## Pd4P5S3 (space group P21)
r²SCAN results
total magnetic moment: 0.00 μB per formula unit

## SrHf$_{15}$Ti$_{16}$Al$_{16}$ (space group P$\bar{3}$m1, #164)
r²SCAN results
total magnetic moment: 0.00 μB per formula unit

## Cu$_4$CoIn$_3$Te$_8$ (space group P$\bar{4}$, #81)
revTPSS results
remark: the magnetic order is undecided
total magnetic moment: 2.01 μB per formula unit

## Pb$_2$MnHgO$_4$ (space group P4/mmm, #123)
HSE06 results
total magnetic moment: 0.00 μB per formula unit

## Sr$_3$RuFe$_2$O$_9$ (space group P4/mmm, #123)
HSE06 results
remark: other calculations of this phase find no net moment
total magnetic moment: 11.47 μB per formula unit

## Cu$_2$PdCl$_4$ (space group Cmce, #64)
HSE06 results
total magnetic moment: 0.00 μB per formula unit

## ThCo$_2$Si$_2$ (space group I4/mmm, #139)
r²SCAN results
total magnetic moment: 1.44 μB per formula unit

## HgFe2O4 (space group Fd-3m)
r2SCAN+U results
total magnetic moment: 0.00 μB per formula unit